hexagonal intermetallic Ti2Mn3Al (#194) by r2SCAN with spin–orbit coupling => orbital magnetic moment of titanium with spins along [110] -0.007 Bohr magnetons, orbital magnetic moment of titanium with spins along c -0.007 Bohr magnetons
amorphous silicon-carbon-nitrogen-hydrogen (29 at.% Si, 36 at.% C, 9 at.% N and 26 at.% H, density 1.934 g/cm³) by r2SCAN+rVV10 (remark: a learned potential made the glass) => isochoric specific heat capacity from harmonic phonons at 100 K 0.213 J/(g K), isochoric specific heat capacity from harmonic phonons at 150 K 0.391 J/(g K), isochoric specific heat capacity from harmonic phonons at 200 K 0.564 J/(g K), isochoric specific heat capacity from harmonic phonons at 250 K 0.723 J/(g K), isochoric specific heat capacity from harmonic phonons at room temperature 0.861 J/(g K), isochoric specific heat capacity from harmonic phonons at 400 K 1.07 J/(g K)
hexagonal intermetallic NiSn (#194), +0.75% strain applied along the [0001] axis by WC => lowest zone-centre optic mode frequency (negative when imaginary) 144.3 1/cm
monoclinic C8H14CuO12 (#4) by r2SCAN+rVV10 => mean net atomic charge of Cu from Bader analysis 1.31 e, mean net atomic charge of H from Bader analysis 0.41 e, mean net atomic charge of C from Bader analysis 0.97 e, mean net atomic charge of O from Bader analysis -1.24 e
AlN (aluminum nitride) by r2SCAN meta-GGA => max. principal κL (300 K, BTE, r2SCAN) 349.45 W m-1 K-1
orthorhombic Sc2NiGaGe5 (scandium nickel gallium germanide) (#38) by r2SCAN meta-GGA => r2SCAN Fermi-surface spread of the superconducting gap Δk, including any spin-orbit correction 50 %, clean-limit London penetration depth 54 nm, r2SCAN superconducting coherence length in the clean limit, including any spin-orbit correction 591 nm, λ⟨ω²⟩ (r2SCAN, with any SOC correction) 166 meV², α²F-weighted log-average phonon energy from r2SCAN, including any correction for SOC 16.2 meV
trigonal Ca3Cu2Zn2P4 (calcium copper zinc phosphide) (#164) by HSE06 with spin–orbit coupling => S_undoped(600 K) with DOS scattering 538 μV K⁻¹, S_undoped(900 K) with DOS scattering 396 μV K⁻¹
monoclinic AsMnO6Pt (#15), for T = 300 K by r2SCAN+U => median speed of heat-carrying phonons along the lowest-κ direction 1.8 km/s, κ-weighted median phonon lifetime for transport along the least conductive direction 15 ps
rhombohedral EuAg4Sb2 (europium silver antimonide) (#166) by r2SCAN meta-GGA => nearest-neighbour Ag–Sb distance 2.80 Å, nearest-neighbour Eu–Sb distance 3.30 Å
a-O-Hf-Si-N (18.2 at.% Hf, 18.2 at.% Si and 18.2 at.% N, balance O), boron interstitial defect, mean value for the sites sampled by HSE06 hybrid DFT (remark: this method missed its lab check in oxides; a learned potential made the glass) => Et − EV, vertical transition +2 → +3 0.50 eV, vertical trap depth below the conduction band edge for q = +2 → +3 3.84 eV, Et − EV, vertical transition +2 → +1 3.71 eV, vertical trap depth below the conduction band edge for q = +2 → +1 0.64 eV
orthorhombic Sr3P4 (strontium phosphide) (#43), (1 3 0) facet, outermost layer P, subsurface 3 P by r2SCAN+rVV10 => surface energy per unit area 0.79 J/m²
Ba5Zn2In (I4/mcm) by r2SCAN meta-GGA => μ_In -0.10 Bohr magnetons
monoclinic NiCl2·2H2O (#12) by HSE06 hybrid DFT => theoretical Eg 4.42 eV
MgHfPd2Sb2 (I-42d) by r2SCAN meta-GGA => average volume per atom 21.1 Å³/atom
tetragonal WMo2O6 (tungsten molybdenum oxide) (#136) by r2SCAN+U => C11 263 GPa, C12 208 GPa, C13 166 GPa, C33 377 GPa, C44 69.3 GPa, C66 216 GPa
rhombohedral MoO6Te (#148), interstitial oxygen by HSE06 hybrid DFT => (+2/+1) level relative to the valence band maximum 1.53 eV, (+2/+1) level's depth below the conduction band minimum 1.34 eV
tetragonal intermetallic PdPtAgAl (#139) by r2SCAN meta-GGA => lowest zone-centre optic mode frequency (negative when imaginary) 84.21 1/cm
orthorhombic RbCeZnS3 (rubidium cerium zinc sulfide) (#63) by r2SCAN+rVV10 => Rb 4p PDOS per atom integrated over occupied states 6.0, DOS-weighted average of E − E_VBM over occupied Rb 4p states -11.75 eV, Ce 5d PDOS per atom integrated over occupied states 1.8, Ce 4f PDOS per atom integrated over occupied states 1.3, DOS-weighted average of E − E_VBM over occupied Ce 4f states -0.35 eV, Zn 3d PDOS per atom integrated over occupied states 10
Ru2Ni4AlGe5 (I4/mmm) by DFT (PBEsol) => electronic density of states near the Fermi level (within about 0.4 eV) 0.416 states/eV per atom
SiGe (F-43m), Pt migration by the interstitial mechanism, ordered zinc-blende, charge 0 by HSE06 hybrid DFT => 3D migration energy barrier Em 0.53 eV
hexagonal intermetallic ZrCu3(0001) surface (#194), 6.3 Å thick film by DFT (PBEsol) => work function Φ 4.27 eV
a-Se0.52Ge0.48 by r2SCAN+rVV10 (remark: a learned potential made the glass) => volumetric mass density 4.746 g/cc, Young's modulus E 29.444 GPa, average atomic coordination 2.957, mean bond distance 2.491 Å, formation energy per atom (E_form) -0.134 eV atom⁻¹
tetragonal intermetallic Mg3Hf2Ru (#123) by r2SCAN+SOC => average volume per atom 20.2 Å³/atom
Ca5ZnO6 (C2/m), Ca vacancy, site 2a at 0 0 0, in the growth that favours it most by r2SCAN with HSE06 band edges (remark: further charges may be stable) => formation energy for EF in the middle of the band gap -0.20 eV
monoclinic BaCuP3Si2(1 0 -2) surface (#11), outermost layer BaCu, subsurface Si2P, from the bulk band edges by HSE06 hybrid DFT => surface IP 4.08 eV
orthorhombic Mg3VO4 (magnesium vanadium oxide) (#65) by PBEsol+U (remark: without LO-TO splitting) => highest phonon wavenumber at q = 0 (without LO–TO splitting) 578 1/cm
rhombohedral intermetallic SrMg2Au2Zn2 (#166) by r2SCAN meta-GGA => main component Vzz of the EFG tensor at Sr -2.96 ×10²¹ V/m², asymmetry parameter of the electric field gradient at Sr 0.00, magnitude of the Sr quadrupole coupling constant 21.8 MHz, highest-frequency Sr NQR line 3.64 MHz, main component Vzz of the EFG tensor at Mg 0.33 ×10²¹ V/m², asymmetry parameter of the electric field gradient at Mg 0.00
hexagonal intermetallic Sc7Ni3 (#186) by r2SCAN meta-GGA => μ_Ni 0.04 Bohr magnetons
P41212 TeO2(101) on P42/mnm MgSb2O6(100) by r2SCAN+rVV10 => work of separation 0.80 J/m², shortest distance across the interface 1.97 Å, interface dipole (ID) -0.63 eV
tetragonal LaPtAs (lanthanum platinum arsenide) (#109), (110) biaxial strain, ε = +1.5% by HSE03 => average volume per atom 23.0 Å³/atom
tetragonal intermetallic MnRhAu2 (#123) by r2SCAN meta-GGA => largest magnetic moment from the spin density integrated over an atomic sphere 4.25 Bohr magnetons
Sc2AlMoO6 (R3) by r2SCAN+U and HSE06 => static dielectric constant ε0 14.2